First-principles data

IrSnSe₄ in C2/m, #12 by r²SCAN => density of states within about 0.2 eV of the Fermi level 0.621 states/eV per atom